DFT results

DFT-r2SCAN predicts that MgCd2O3 (space group Cmc21) (at 300 K) has an intragrain lattice thermal conductivity along a for a grain size of 100 nm of 3.6 W/(m·K), a lattice contribution to the thermal conductivity along b within one grain of size 100 nm of 4.4 W/(m·K) and an intragrain lattice thermal conductivity along c for a grain size of 100 nm of 6.6 W/(m·K).